Simulation summary

Formula & Symmetry & Theory & Result \\
\hline
rock-salt YBi & Fm-3m & RPBE & cell volume V (Z = 4) 260.4 Å³ \\
hexagonal AlBP$_{2}$ & P-6m2 & vdW-DF-C09 & cell volume V 79.63 Å³; number of atoms in the cell 4 \\
orthorhombic Ac$_{2}$Ti$_{2}$O$_{7}$ & Cmc2$_{1}$ & DFT-r2SCAN & cell volume V (44 atoms) 585.2 Å³ \\
rhombohedral PbHfS$_{3}$ & R3m & PET-OMat-S (machine-learned potential) & cell volume V (hexagonal axes) 387.1 Å³; number of formula units Z 3; volume per atom 25.81 Å³ \\
rhombohedral InGa$_{4}$P$_{5}$ & R3m & DFT-PBEsol & cell volume V (hexagonal axes) 634.2 Å³; number of formula units Z 3 \\
tetragonal IrRhNiAl$_{3}$ & P4mm & MACE-MPA-0 (machine-learned potential) & cell volume V (6 atoms) 78.44 Å³ \\
orthorhombic LiGaO$_{2}$ & Pna2$_{1}$ & DFT-HSE06 & cell volume V 172.5 Å³; number of formula units Z 4 \\
rhombohedral Al$_{2}$Ga$_{2}$PAs$_{3}$ & R3m & DFT-PBEsol & cell volume V (hexagonal axes) 531.9 Å³; number of formula units Z 3 \\